First-principles data

Formula	Space group	System	Theory	Remark	Result
Lu$_3$P$_3$Pd$_2$Pt	Amm2	-	DFT-r2SCAN	-	formation energy per atom -1.33 eV atom⁻¹
N$_4$NbTi$_3$	Pm$\bar{3}$m	-	DFT-PBEsol	without LO-TO splitting	highest phonon wavenumber at q = 0 (without LO–TO splitting) 583 cm⁻¹
AlN	-	+3% uniaxial strain parallel to [11$\bar{2}$0]	PBE+D3(BJ)	-	average electron effective mass 0.30 m_e
LuO$_6$Ra$_2$Sb	Fm$\bar{3}$m	-	DFT-HSE06	-	formation energy per atom -2.66 eV atom⁻¹
Heusler TiRu2Al	Fm-3m	-	DFT-PBEsol	-	V/N 13.7 Å3/atom
BaBr$_4$Fe	P$\bar{4}$2$_1$c	-	DFT-r2SCAN	the magnetic order is undecided	maximum local moment m$_{max}$ 3.44 μ_B; μ_0M_s 0.00 T; energy advantage of parallel spin alignment over the best alternative arrangement 0.0 meV per magnetic atom
CaS$_4$Sb$_2$	R$\bar{3}$m	-	DFT-HSE06	-	calculated E$_g$ 1.62 eV
F$_{10}$Mn$_3$Pd$_2$	P4$_2$/mnm	-	r2SCAN+U	-	crystallographic density D$_x$ 4.66 g/cm^3; decomposition energy (negative if stable) 18 meV per atom
MoNZr$_2$	P6$_3$/mmc	-	DFT-r2SCAN	-	formation energy per atom -0.74 eV atom⁻¹
Se$_2$Sr	I4/mmm	-	DFT-PBEsol	-	harmonic average of the effective mass of holes over crystal directions 0.636 m_e
Re$_3$TcTh$_2$	P6$_3$/mmc	-	PBEsol with the coupling to phonons	-	Sommerfeld coefficient 18.90 mJ/(mol K²)
F$_3$Fe$_5$O$_5$	P1	-	r2SCAN+U	-	crystallographic density D$_x$ 4.48 g/cm^3; decomposition energy (negative if stable) 93 meV per atom